Computed values

Within r²SCAN+rVV10, quasi-harmonic to first order, trigonal Te [P3121, #152] is found to have a r2SCAN thermal pressure coefficient at 300 K of 1.19 MPa/K, an average Grüneisen parameter at 300 K from dispersion-corrected r2SCAN of 1.01 and a direction-averaged linear expansion coefficient αL(300 K) computed with the r2SCAN functional of 19.8 ppm/K. Experiment gives Te (P3121) a Grüneisen parameter of 1.28 (298 K) and a linear thermal expansion coefficient of 16.8 10⁻⁶/K (A8, 313 K).